{"formula": "ThAsS", "sg": "#129", "xc": "HSE06", "calculated band gap Eg [eV]": 0.00}
{"formula": "RbIn(SeO3)2", "sg": "#62", "xc": "HSE06", "calculated band gap Eg [eV]": 4.83}
{"formula": "TiCuAu", "sg": "P6/mmm", "case": "2 + 2 superlattice", "xc": "PBEsol+SOC", "calculated band gap Eg [eV]": 0.00}
{"formula": "BaYMn4P4", "sg": "P4/mmm", "case": "at 6 GPa", "xc": "PBEsol+DMFT", "calculated band gap Eg [eV]": 0.00}
{"formula": "MgZn2S2Se", "sg": "#44", "case": "in the unit cell of CdZn2S2Se", "xc": "M11", "calculated band gap Eg [eV]": 7.87}
{"formula": "CsIr(SO4)2", "sg": "#148", "xc": "HSE06", "calculated band gap Eg [eV]": 4.36}
{"formula": "Ni0.75Co0.25TiO3", "sg": "#148", "case": "chemically disordered alloy", "xc": "HSE06", "calculated band gap Eg [eV]": 3.69}
{"formula": "Ba7Fe(BO3)6", "sg": "R-3", "xc": "HSE06", "calculated band gap Eg [eV]": 0.00}
{"formula": "Ca3AsP", "sg": "#161", "xc": "HSE06", "calculated band gap Eg [eV]": 2.02}
{"formula": "CeSe2Br2", "sg": "C2/m", "xc": "HSE06", "calculated band gap Eg [eV]": 1.43}
{"formula": "La3IrGe3", "sg": "#12", "xc": "r2SCAN", "calculated band gap Eg [eV]": 0.00}
{"formula": "LiTiRhPb", "sg": "#216", "case": "uniaxially strained by +1% along [001], zero transverse strain", "xc": "WC", "calculated band gap Eg [eV]": 1.00}
{"formula": "Mg2SiGeAs4", "sg": "#82", "xc": "PBEsol+D3(BJ)", "calculated band gap Eg [eV]": 1.09}
{"formula": "Ca3Sn2PbTe6", "sg": "#12", "case": "(001)-plane biaxial strain: +0.5%", "xc": "HSE06", "calculated band gap Eg [eV]": 0.76}
{"formula": "FrNdCdPo2Te", "sg": "#63", "case": "start: r²SCAN", "xc": "GW (G0W0 from r²SCAN)", "remark": "4f levels left out", "calculated band gap Eg [eV]": 2.20}
{"formula": "SrCd2N2", "sg": "P-3m1", "xc": "GAM", "calculated band gap Eg [eV]": 0.00}